Computed values

dhcp La
functional: DFT-r2SCAN
cell volume V: 149.4 Å³
number of atoms in the cell: 4

Ta2WNbC2 (space group Pm)
functional: DFT-PBEsol
unit cell volume (Z = 1): 79.81 Å³
volume per atom: 13.30 Å³

Mo2NbN3 (space group P-3m1)
functional: DFT-PBEsol
unit-cell volume: 120.6 Å³
number of formula units Z: 2
volume per atom: 10.05 Å³

C4S6 (space group P2_1/c)
functional: r2SCAN+D3(BJ)
cell volume V (Z = 4): 746.9 Å³

Ni6HoGe4Si2 (space group P6/mmm)
functional: DFT-PBE
unit cell volume (Z = 1): 176.0 Å³
volume per atom: 13.54 Å³

GaAl3N4 (space group Pm)
functional: DFT-PBEsol
cell volume V (8 atoms): 85.65 Å³

Y2CuSn2 (space group C2/m)
functional: DFT-r2SCAN
unit cell volume: 476.2 Å³
number of atoms in the cell: 20
volume per atom: 23.81 Å³

Nb4Te5S3 (space group Cm)
functional: r2SCAN+D3(BJ)
volume of the conventional unit cell (24 atoms): 588.0 Å³
volume per atom: 24.50 Å³